Calculations on Cd3Zn3Se2Te4 (space group Pm) with Stillinger-Weber (force field) yield a unit cell volume of 347.8 Å³ and a number of formula units Z of 1. With rev-vdW-DF2, we obtain for ScHf3Zr (space group Cm) a unit cell volume (10 atoms) of 224.6 Å³. Calculations on Ra$_2$Ba$_2$O$_7$ (space group Pmma, no. 51) with r²SCAN+rVV10 yield a unit cell volume (Z = 2) of 396.7 Å³. Calculations on CuO (space group Pnma) with r²SCAN+D3(BJ)+SOC yield a unit cell volume of 78.68 Å³, a number of formula units Z of 4 and a volume per atom of 9.835 Å³. With r²SCAN, we obtain for Al$_2$PdLa$_2$ (space group C2/m, no. 12) a unit cell volume (20 atoms) of 484.0 Å³ and a volume per atom of 24.20 Å³. Calculations on europium cobalt phosphide (EuCo₂P₂) (space group I4/mmm) with PBEsol yield a unit cell volume (Z = 2) of 139.9 Å³. Calculations on Mg5Zn3S8 (space group R3m) with PW91 yield a unit cell volume (hexagonal axes) of 853.3 Å³ and a number of formula units Z of 3. With PBEsol, we obtain for rock-salt YTe (space group Fm$\bar{3}$m, no. 225) a unit cell volume (8 atoms) of 224.7 Å³ and a volume per atom of 28.09 Å³. Calculations on HfSrO$_3$ (space group P4mm, no. 99) with PBE (remark: doubtful) yield a unit cell volume of 70.34 Å³ and a number of atoms in the cell of 5. Calculations on Cu$_3$Rh$_2$Sr$_2$ (space group C2/m, no. 12) with r²SCAN yield a unit cell volume (Z = 2) of 277.8 Å³. Calculations on Tm$_2$S$_3$ (space group Ia$\bar{3}$, no. 206) with vdW-DF-cx yield a unit cell volume (80 atoms) of 1910 Å³ and a volume per atom of 23.88 Å³. Calculations on K$_2$TeO$_3$ (space group P$\bar{3}$, no. 147) with PBEsol yield a unit cell volume of 237.0 Å³ and a number of atoms in the cell of 12. Calculations on WTiAgNaO$_6$ (space group R3, no. 146) with LDA+U yield a unit cell volume (hexagonal axes, 30 atoms) of 329.9 Å³ and a volume per atom of 11.00 Å³. Calculations on SO2 (space group Aea2) with HSE06+D3(BJ) yield a unit cell volume of 217.3 Å³, a number of atoms in the cell of 12 and a volume per atom of 18.11 Å³. Calculations on Ni3BiN (space group P4/nmm) with r²SCAN+rVV10 yield a unit cell volume (10 atoms) of 142.1 Å³. With r²SCAN+rVV10, we obtain for S (space group R-3m) a unit cell volume (hexagonal axes) of 50.23 Å³ and a number of atoms in the cell of 3.